1. Cu7Au (P-6m2): SevenNet-l3i5 (machine-learned potential) volume of the unit cell (Z = 1) 101.7 Å³, volume per atom 12.71 Å³
2. RbAgC2 (P4/mmm): PBEsol volume of the unit cell 103.7 Å³, number of atoms in the cell 4
3. Ba3Ga3SbSi2O14 (P321): r²SCAN volume of the unit cell (23 atoms) 325.9 Å³, volume per atom 14.17 Å³
4. Sc4CSb2 (I4/mmm): OFR2 volume of the unit cell (14 atoms) 287.6 Å³